First-principles data

formula	space group	system	theory	remark	result
orthorhombic InGa$_2$P$_3$	Cmc2$_1$, No. 36	-	PBEsol	-	softest optical mode frequency at q = 0 (negative if unstable) 51.22 cm^-1; isotropic average of the lattice thermal conductivity tensor at 300 K 42.63 W/m-K; mean κ$_{lat}$ of the monoisotopic crystal at T = 300 K 43.99 W/m-K
Pd3PtAs8	R-3	-	PET-OMAD-S (machine-learned potential)	-	ΔH$_f$ -0.39 eV per atom
rhombohedral FrSeF$_6$	R$\bar{3}$m, No. 166	-	r2SCAN	-	ΔH$_f$ -2.07 eV per atom
orthorhombic Gd$_2$TiO$_5$	Pnma, No. 62	-	r2SCAN	-	density 6.60 g cm⁻³; cohesive energy (E$_{coh}$) 7.03 eV per atom
triclinic C$_{12}$H$_{10}$BrN$_3$O$_2$S	P$\bar{1}$, No. 2	-	HSE06	-	calculated band-gap energy 2.64 eV
orthorhombic GaAl$_2$As$_3$	Imm2, No. 44	-	r2SCAN	-	softest optical mode frequency at q = 0 (negative if unstable) 85.79 cm^-1; isotropic average of the lattice thermal conductivity tensor at 300 K 46.25 W/m-K; mean κ$_{lat}$ of the monoisotopic crystal at T = 300 K 47.00 W/m-K
monoclinic Ag$_2$PoBr$_8$	C2/m, No. 12	-	r2SCAN+rVV10	-	energy above hull (E$_{hull}$) 64 meV/atom; cohesive energy (E$_{coh}$) 2.21 eV per atom; density 4.81 g cm⁻³; formation energy with SOC -0.296 eV per atom
monoclinic Rh$_2$Te$_2$IBr	Cm, No. 8	at 600 K	r2SCAN+rVV10	-	phonon thermal conductivity (κ$_{ph}$) 3.1 W/m-K; monoisotopic lattice thermal conductivity 3.1 W/m-K; lattice thermal conductivity κ$_L$ for 100 nm grains 2.5 W/m-K; lattice contribution to the thermal diffusivity 2.0 mm²/s; C$_V$ per unit volume 1.54 MJ/(m³ K); mode-heat-capacity-weighted average anharmonic linewidth as a percentage of frequency 2.6
orthorhombic Au$_3$PSe$_4$	Pmn2$_1$, No. 31	(120)-oriented surface	r2SCAN	-	surface energy per unit area 0.06 J/m2
Mn2O3F	Imma	-	r2SCAN+U	-	CBM effective mass 0.61 m_0
Ag2GaBO4	I-4	interstitial H	HSE06	-	donor level (1+/0) below E$_c$ 0.04 eV
TiS/InGaP$_2$(001) stack	-	-	r2SCAN with HSE06 band edges	this method failed its lab check	barrier height Φ$_{Bn}$ 0.83 eV; barrier height Φ$_{Bp}$ 0.90 eV